Crystal  Symmetry  Case  Functional  Result
thortveitite (scandium disilicate)  -  +3% biaxial strain in the (100) plane, other dimensions held  rigid-ion Morse (force field)  strain energy Es 25.15 meV/atom; half-trace of the in-plane stress tensor (compression negative) 10.75 GPa
Al3 Ga1 N5 Y1  Imm2, no. 44  +1.5% biaxial strain in the (100) plane, other dimensions held  DFT-PBEsol  strain energy Es 6.904 meV/atom; half-trace of the in-plane stress tensor (compression negative) 6.000 GPa
α-Bi2SeO5  Aem2  +1.5% biaxial strain in the (010) plane  r2SCAN+D3(BJ)  strain energy Es 2.051 meV/atom; half-trace of the in-plane stress tensor (compression negative) 1.367 GPa
Ca2NCl  R-3m  +1.5% shear strain between [1-100] and [11-20]  DFT-PBEsol  strain energy Es 0.629 meV/atom; shearing stress 0.725 GPa
Li1 Rb1 Se1  P4/nmm, no. 129  -1.2% uniaxial strain along [100]  DFT-PBEsol  strain energy Es 0.506 meV/atom; uniaxial stress (tension positive) -0.489 GPa
Ta2O5  C2/m  +2% biaxial strain in the (100) plane  DFT-r2SCAN  strain energy Es 6.531 meV/atom; half-trace of the in-plane stress tensor (compression negative) 2.951 GPa
InAl4SbAs4  Imm2  +0.5% biaxial strain in the (001) plane  DFT-PBEsol  strain energy Es 0.361 meV/atom; half-trace of the in-plane stress tensor (compression negative) 0.460 GPa
kesterite Cu2ZnSnSe4  I-4  +4.5% shear strain between [110] and [001]  r2SCAN+D3(BJ)  strain energy Es 5.424 meV/atom; shearing stress 1.696 GPa